Calculations on TlErSe2 (No. 166) with r2SCAN+rVV10 yield an electron mass (in the ab plane) of 0.90 m_e and an electron mass (along c) of 0.73 m_e.

Calculations on K2BaZn2S4 (No. 12) with r2SCAN+rVV10 yield an electron mass (along b) of 0.31 m_e, an electron mass (at 16° from a) of 0.32 m_e and an electron mass (at 16° from the normal to the ab plane) of 0.43 m_e.

With r2SCAN+rVV10, we obtain for AuAlTe2 (No. 1) an electron mass (at 4° from [011]) of 0.36 m_e, an electron mass (at 23° from [11−1]) of 0.65 m_e and an electron mass (at 8° from [1−11]) of 0.98 m_e.

With r2SCAN+U, we obtain for LiWSb2O8 (Cmmm) an electron mass (along a) of 0.33 m_e, an electron mass (along c) of 0.44 m_e and an electron mass (along b) of 0.55 m_e.

Calculations on Sr2YAgSe4 (No. 10) with r2SCAN+rVV10 yield an electron mass (along b) of 0.29 m_e, an electron mass (along [101]) of 0.35 m_e and an electron mass (along [10−1]) of 7.1 m_e.

Calculations on Ra4PbF10 (R-3m) with r2SCAN yield an electron mass (in the ab plane) of 0.55 m_e and an electron mass (along c) of 0.56 m_e.

With r2SCAN+rVV10, we obtain for FrRb3S2 (No. 115) an electron mass (in the ab plane) of 0.34 m_e and an electron mass (along c) of 0.35 m_e.

Calculations on Sr2Sb2S5 (No. 14) with r2SCAN+rVV10 yield an electron mass (along b) of 0.19 m_e, an electron mass (at 5° from a) of 4.0 m_e and an electron mass (at 5° from the normal to the ab plane) of 15 m_e.

Calculations on PN2H (No. 13) with r2SCAN yield an electron mass (at 11° from the normal to the bc plane) of 0.72 m_e, an electron mass (along b) of 1.2 m_e and an electron mass (at 11° from c) of 5.8 m_e.

Calculations on Mn3VBr8 (No. 166) with r2SCAN+U+rVV10 yield an electron mass (in the ab plane) of 1.7 m_e.

With r2SCAN+U, we obtain for CaMg6NiO8 (No. 123) an electron mass (in the ab plane) of 2.1 m_e.

With r2SCAN, we obtain for Ca2BiAlO6 (P21/c) an electron mass (along b) of 0.62 m_e, an electron mass (at 8° from the normal to the ab plane) of 0.77 m_e and an electron mass (at 8° from a) of 0.93 m_e.